At the DFT (r2SCAN) level, CaPd4O8 in R-3m, No. 166 (+3% (0001) biaxial strain) shows an atomic volume of 14.4 A^3/atom.
At the DFT (r2SCAN) level, LiAcAsH in P4/nmm, No. 129 shows an atomic volume of 19.4 A^3/atom.
At the hybrid DFT (HSE06) level, NH4Fe(HPO3)2 in P63mc shows a calculated E_gap of 3.75 eV.
According to r²SCAN+U, Mn3V2Si3O12 in Ia-3d (remark: the magnetic order is undecided) has a net magnetization of 0.95 μB/atom.
According to DFT (r2SCAN), NiRuPt6 in C2/m, No. 12 has a net magnetization of 0.55 μB/atom.
At the r²SCAN, from the Fermi surface level, VRhB3 in Cmcm, No. 63 shows a mean free-carrier plasma frequency ω_pl of 3.77 eV.
According to DFT (LDA), GeZnO2 in P4mm, No. 99 has a calculated E_gap of 0.00 eV.
At the DFT (r2SCAN) level, Pt3Cu4 in R-3 shows an atomic volume of 13.1 A^3/atom.